PBEsol predicts that ordered Ga0.5Al0.5P (P-4m2) has a transverse wave speed cT in a polycrystalline solid of 3.893 km/s and a Debye temperature from elastic wave velocities of 472.3 K. PBEsol gives Zn4S3O (P-43m) a transverse wave speed cT in a polycrystalline solid of 2.778 km/s and a Debye temperature from elastic wave velocities of 359.4 K. PBEsol predicts that ordered Ga0.5Al0.5N (R3m) has a transverse wave speed cT in a polycrystalline solid of 4.859 km/s and a Debye temperature from elastic wave velocities of 724.8 K. PBEsol predicts that InBPSb (R3m) (+3% biaxial strain in the (0001) plane) has a transverse wave speed cT in a polycrystalline solid of 2.893 km/s and a Debye temperature from elastic wave velocities of 337.5 K. PBEsol gives RbYS2 (R-3m) ((0001) plane strained biaxially by -2%) a transverse wave speed cT in a polycrystalline solid of 2.798 km/s and a Debye temperature from elastic wave velocities of 313.7 K. PBEsol gives ordered Rb0.5Li0.5I (P4/mmm) a transverse wave speed cT in a polycrystalline solid of 1.366 km/s and a Debye temperature from elastic wave velocities of 133.1 K. PBEsol gives ordered Zn0.25Cd0.75Te (P-43m) a transverse wave speed cT in a polycrystalline solid of 1.668 km/s and a Debye temperature from elastic wave velocities of 174.5 K. PBEsol predicts that InCl (Cmcm) has a transverse wave speed cT in a polycrystalline solid of 1.362 km/s and a Debye temperature from elastic wave velocities of 150.6 K. PBEsol predicts that ordered ScAs0.5P0.5 (P4/mmm) has a transverse wave speed cT in a polycrystalline solid of 3.791 km/s and a Debye temperature from elastic wave velocities of 469.6 K. PET-OMAD-S (machine-learned potential) predicts that Y2PS (P4/mmm) has a transverse wave speed cT in a polycrystalline solid of 3.342 km/s and a Debye temperature from elastic wave velocities of 400.0 K. PET-OMAD-S (machine-learned potential) predicts that L12 Ag3Au has a transverse wave speed cT in a polycrystalline solid of 1.790 km/s and a Debye temperature from elastic wave velocities of 234.6 K. PBEsol gives ordered ZnS0.5Se0.5 (P-4m2) ((001) plane strained biaxially by -1%) a transverse wave speed cT in a polycrystalline solid of 2.526 km/s and a Debye temperature from elastic wave velocities of 307.6 K. MACE-MPA-0 (machine-learned potential) gives Mg4SnSiO8 (F-43m) a transverse wave speed cT in a polycrystalline solid of 4.445 km/s and a Debye temperature from elastic wave velocities of 667.0 K. PBEsol predicts that Sr3PbTe4 (Pm-3m) has a transverse wave speed cT in a polycrystalline solid of 1.920 km/s and a Debye temperature from elastic wave velocities of 193.1 K. PBEsol gives AlBPSb (P3m1) ([0001] axis strained uniaxially by +2.4%) a transverse wave speed cT in a polycrystalline solid of 3.803 km/s and a Debye temperature from elastic wave velocities of 464.3 K. Measurements on CdS (P63mc) find a transverse speed of sound of 1.79 km/s and a Debye temperature of 215 K (from elastic constants, low-temperature limit, T = 0). PBE+D3(BJ) predicts that rock-salt CdS has a transverse wave speed cT in a polycrystalline solid of 2.529 km/s and a Debye temperature from elastic wave velocities of 307.6 K. PBE+D3(BJ) gives K4IF3 (Pm-3m) a transverse wave speed cT in a polycrystalline solid of 2.182 km/s and a Debye temperature from elastic wave velocities of 237.0 K. LDA gives K4BrF3 (Pm-3m) a transverse wave speed cT in a polycrystalline solid of 2.350 km/s and a Debye temperature from elastic wave velocities of 276.2 K. PBEsol gives VZr2N3 (I4/mmm) (remark: not the ground state) a transverse wave speed cT in a polycrystalline solid of 4.546 km/s and a Debye temperature from elastic wave velocities of 678.2 K. PBEsol gives Mg8PbSi3 (Pm-3m) a transverse wave speed cT in a polycrystalline solid of 3.543 km/s and a Debye temperature from elastic wave velocities of 413.8 K. PET-OMAD-S (machine-learned potential) predicts that SrPb3Te4 (Pm-3m) has a transverse wave speed cT in a polycrystalline solid of 1.593 km/s and a Debye temperature from elastic wave velocities of 162.6 K. PBEsol gives TaAl3 (P4/mmm) a transverse wave speed cT in a polycrystalline solid of 2.572 km/s and a Debye temperature from elastic wave velocities of 337.7 K. PET-OMAD-S (machine-learned potential) predicts that ordered SrTe0.5Se0.5 (P4/mmm) has a transverse wave speed cT in a polycrystalline solid of 2.187 km/s and a Debye temperature from elastic wave velocities of 224.8 K. PET-OMAD-S (machine-learned potential) gives Li4Zn3CdAs4 (P-43m) a transverse wave speed cT in a polycrystalline solid of 2.775 km/s and a Debye temperature from elastic wave velocities of 350.6 K. PBE predicts that Si4GeC3 (P-43m) has a transverse wave speed cT in a polycrystalline solid of 5.525 km/s and a Debye temperature from elastic wave velocities of 776.4 K. LDA predicts that LaPdPb2 (P4/mmm) has a transverse wave speed cT in a polycrystalline solid of 1.571 km/s and a Debye temperature from elastic wave velocities of 181.2 K. LDA gives Al3PAs2 (I-4m2) a transverse wave speed cT in a polycrystalline solid of 3.596 km/s and a Debye temperature from elastic wave velocities of 428.7 K. LDA predicts that BaSr3O4 (Pm-3m) has a transverse wave speed cT in a polycrystalline solid of 3.164 km/s and a Debye temperature from elastic wave velocities of 404.1 K. PET-OMAD-S (machine-learned potential) gives SrCaCd4P4 (C2/m) a transverse wave speed cT in a polycrystalline solid of 2.573 km/s and a Debye temperature from elastic wave velocities of 301.5 K.